Computed values

orthorhombic Ti3MoGa2 in Cmmm
functional: r2SCAN, harmonic
r2SCAN vibrational entropy at 298 K: 167.4 J/(mol K)
ω_max(Γ) (r2SCAN, no LO-TO splitting): 318 cm-1
most negative vibrational frequency with the r2SCAN meta-GGA (0 if all frequencies are real): 0 cm-1
lowest zone-center optical phonon frequency from r2SCAN (imaginary modes shown as negative): 104 cm-1
mode-averaged phonon frequency ω_avg from the r2SCAN meta-GGA: 205 cm-1
phonon zero-point energy computed with the r2SCAN functional: 38.2 meV atom⁻¹

orthorhombic HfZr2FeCu2Al3 in Amm2
functional: r²SCAN
energy above the convex hull: 64 meV atom⁻¹
energy of cohesion: 4.95 eV per atom
D(EF): 0.74 per eV per atom
bare Sommerfeld coefficient: 15.66 mJ/(mol K²)
ρ: 7.07 g cm⁻³
energy of formation including the spin-orbit interaction: -0.401 eV per atom

rhombohedral Hf3NbO in R-3m
functional: PBEsol+DMFT
Sommerfeld parameter γ: 6.480 mJ/(mol K²)

cubic MgY3N in Pm-3m
functional: GGA-PBEsol
lowest ω_opt(Γ) (< 0 if imaginary): 118.2 cm-1
coefficient of linear expansion at 300 K averaged over the three principal axes: 8.964 ppm/K
mode-averaged Grüneisen parameter at T = 300 K: 1.184
Cp (300 K): 119.20 J/(mol K)
S_298.15: 159.90 J/(mol K)

tetragonal La2RhAu3Ge4 in P-4m2
functional: r²SCAN
energy above the convex hull: 59 meV atom⁻¹
energy of cohesion: 4.58 eV per atom
D(EF): 0.54 per eV per atom
bare Sommerfeld coefficient: 12.7 mJ/(mol K²)
ρ: 10.24 g cm⁻³
energy of formation including the spin-orbit interaction: -0.697 eV per atom

tetragonal Hf2ZrNi4Bi4 in I-42m
functional: r²SCAN
vibrational entropy at 50 K: 47 J/(mol K)
vibrational entropy at 100 K: 146 J/(mol K)
vibrational entropy at 200 K: 301 J/(mol K)
vibrational entropy at 298 K: 403 J/(mol K)
vibrational entropy at 600 K: 590 J/(mol K)
vibrational entropy at 1000 K: 729 J/(mol K)

tetragonal YZrPd2 in P4/mmm
functional: r²SCAN
energy above the convex hull: 70 meV atom⁻¹
energy of cohesion: 5.23 eV per atom
D(EF): 0.91 per eV per atom
bare Sommerfeld coefficient: 8.60 mJ/(mol K²)
ρ: 8.07 g cm⁻³

monoclinic NiAl in C2/m
functional: r²SCAN
energy above the convex hull: 96 meV atom⁻¹
energy of cohesion: 4.70 eV per atom
D(EF): 0.36 per eV per atom
bare Sommerfeld coefficient: 1.70 mJ/(mol K²)
ρ: 5.63 g cm⁻³
experiment: NiAl (Pm-3m): density = 5.86 g/cm³

monoclinic GeSiSe3 in C2/m
functional: r2SCAN+rVV10
vibrational entropy at 50 K: 27.0 J/(mol K)
vibrational entropy at 100 K: 68.5 J/(mol K)
vibrational entropy at 200 K: 132.0 J/(mol K)
vibrational entropy at 298 K: 176.0 J/(mol K)
vibrational entropy at 600 K: 259.5 J/(mol K)
vibrational entropy at 1000 K: 322.0 J/(mol K)

orthorhombic La2PdSn in Amm2
functional: r²SCAN
energy above the convex hull: 77 meV atom⁻¹
energy of cohesion: 4.64 eV per atom
D(EF): 0.41 per eV per atom
bare Sommerfeld coefficient: 3.84 mJ/(mol K²)
ρ: 7.11 g cm⁻³
energy of formation including the spin-orbit interaction: -0.840 eV per atom

Nb2AlC MAX phase, +3.6% [11-20] uniaxial strain, lateral dimensions fixed
functional: PBEsol+DMFT
Sommerfeld parameter γ: 4.540 mJ/(mol K²)
experiment: unstrained Nb2AlC (MAX phase, P63/mmc): Sommerfeld coefficient = 6 mJ/(mol K²) (low-temperature heat capacity)

K2AgCuCl5 in Cmc21
functional: r2SCAN+U+rVV10
energy above the convex hull: 50 meV atom⁻¹
D(EF): 0.40 per eV per atom
bare Sommerfeld coefficient: 8.46 mJ/(mol K²)
ρ: 3.21 g cm⁻³

NbAl2 in P2/m
functional: PBEsol+DMFT
Sommerfeld parameter γ: 3.378 mJ/(mol K²)

La5Pd2O12 in C2/m
functional: r²SCAN
Cv(50 K): 66 J/(mol K)
Cv(100 K): 173 J/(mol K)
Cv(200 K): 321 J/(mol K)
Cv(298 K): 390 J/(mol K)
Cv(600 K): 450 J/(mol K)
Cv(1000 K): 466 J/(mol K)

SrIn4Sn in P6/mmm
functional: r²SCAN
energy above the convex hull: 63 meV atom⁻¹
energy of cohesion: 2.72 eV per atom
D(EF): 0.38 per eV per atom
bare Sommerfeld coefficient: 5.34 mJ/(mol K²)
ρ: 6.62 g cm⁻³
energy of formation including the spin-orbit interaction: -0.278 eV per atom

monoclinic Sc3TaNb2C6 in C2/m, (010) facet, 4.8 Å thick
functional: PBEsol+DMFT
Sommerfeld parameter γ: 15.78 mJ/(mol K²)

tetragonal ZrO2 in P42/nmc
functional: r²SCAN
coefficient of linear expansion at 300 K averaged over the three principal axes: 11.31 ppm/K
mode-averaged Grüneisen parameter at T = 300 K: 2.243
Cp (300 K): 57.87 J/(mol K)
S_298.15: 55.71 J/(mol K)
experiment: linear thermal expansion coefficient = 10 10⁻⁶/K (tetragonal (Y-TZP), ceramic, yttria-stabilised), heat capacity = 51.6 J/(mol K) (tetragonal, ceramic, 298 K); ZrO2 (baddeleyite, P21/c): standard entropy = 50.36 J/(mol K) (298.15 K)

orthorhombic Pt3Cu2Au in Fddd
functional: r²SCAN
energy above the convex hull: 37 meV atom⁻¹
energy of cohesion: 4.81 eV per atom
D(EF): 0.43 per eV per atom
bare Sommerfeld coefficient: 6.12 mJ/(mol K²)
ρ: 17.29 g cm⁻³
energy of formation including the spin-orbit interaction: -0.099 eV per atom

Ca3Mg2Fe(CO3)6 in P-1
functional: r2SCAN+U
Cv(50 K): 63 J/(mol K)
Cv(100 K): 204 J/(mol K)
Cv(200 K): 372 J/(mol K)
Cv(298 K): 465 J/(mol K)
Cv(600 K): 618 J/(mol K)
Cv(1000 K): 690 J/(mol K)

tetragonal MgSc2Co in P4/mmm
functional: PBEsol+DMFT
Sommerfeld parameter γ: 11.952 mJ/(mol K²)

trigonal Ru3TiAl2 in P-3m1
functional: GGA-PBEsol
coefficient of linear expansion at 300 K averaged over the three principal axes: 7.205 ppm/K
mode-averaged Grüneisen parameter at T = 300 K: 1.752
Cp (300 K): 137.88 J/(mol K)
S_298.15: 154.26 J/(mol K)

orthorhombic SrMgPdGa2 in Imm2
functional: r²SCAN
energy above the convex hull: 77 meV atom⁻¹
energy of cohesion: 3.23 eV per atom
D(EF): 0.51 per eV per atom
bare Sommerfeld coefficient: 6.05 mJ/(mol K²)
ρ: 5.54 g cm⁻³

hexagonal VCrP in P-62m
functional: r²SCAN
energy above the convex hull: 17 meV atom⁻¹
energy of cohesion: 4.48 eV per atom
D(EF): 0.72 per eV per atom
bare Sommerfeld coefficient: 5.10 mJ/(mol K²)
ρ: 6.28 g cm⁻³

V2RuC in R-3m
functional: r²SCAN
energy above the convex hull: 50 meV atom⁻¹
energy of cohesion: 6.27 eV per atom
D(EF): 0.69 per eV per atom
bare Sommerfeld coefficient: 6.52 mJ/(mol K²)
ρ: 7.90 g cm⁻³

tetragonal CoPd4Al5 in P4/mmm, (101) facet, 5.8 Å thick
functional: PBEsol+DMFT
Sommerfeld parameter γ: 17.43 mJ/(mol K²)

monoclinic HfZr2Se4 in C2/m
functional: r²SCAN
energy above the convex hull: 74 meV atom⁻¹
energy of cohesion: 5.46 eV per atom
D(EF): 0.38 per eV per atom
bare Sommerfeld coefficient: 6.23 mJ/(mol K²)
ρ: 7.13 g cm⁻³
energy of formation including the spin-orbit interaction: -1.478 eV per atom

tetragonal TiPtAuCu in I-4m2, (100) facet, 7.8 Å thick
functional: PBEsol+DMFT
Sommerfeld parameter γ: 7.900 mJ/(mol K²)

hexagonal Mg2IrIn3 in P63/mmc
functional: r²SCAN
energy above the convex hull: 172 meV atom⁻¹
energy of cohesion: 3.06 eV per atom
D(EF): 0.39 per eV per atom
bare Sommerfeld coefficient: 5.52 mJ/(mol K²)
ρ: 7.73 g cm⁻³
energy of formation including the spin-orbit interaction: -0.105 eV per atom

M'-LuTaO4 in P2/c
functional: GGA-PBEsol
lowest ω_opt(Γ) (< 0 if imaginary): 100.0 cm-1
coefficient of linear expansion at 300 K averaged over the three principal axes: 9.246 ppm/K
mode-averaged Grüneisen parameter at T = 300 K: 1.435
Cp (300 K): 115.62 J/(mol K)
S_298.15: 122.04 J/(mol K)

MgZr6Bi2 in P-62m
functional: r²SCAN
energy above the convex hull: 72 meV atom⁻¹
energy of cohesion: 4.71 eV per atom
D(EF): 0.60 per eV per atom
bare Sommerfeld coefficient: 12.69 mJ/(mol K²)
ρ: 7.76 g cm⁻³
energy of formation including the spin-orbit interaction: -0.199 eV per atom

hexagonal BaAg2Zn3 in P6/mmm
functional: r²SCAN
energy above the convex hull: 70 meV atom⁻¹
energy of cohesion: 2.20 eV per atom
D(EF): 0.48 per eV per atom
bare Sommerfeld coefficient: 6.84 mJ/(mol K²)
ρ: 7.22 g cm⁻³

monoclinic BAsO3 in P21/c
functional: r2SCAN+rVV10
vibrational entropy at 50 K: 8.0 J/(mol K)
vibrational entropy at 100 K: 24.5 J/(mol K)
vibrational entropy at 200 K: 56.5 J/(mol K)
vibrational entropy at 298 K: 84.5 J/(mol K)
vibrational entropy at 600 K: 149.0 J/(mol K)
vibrational entropy at 1000 K: 206.0 J/(mol K)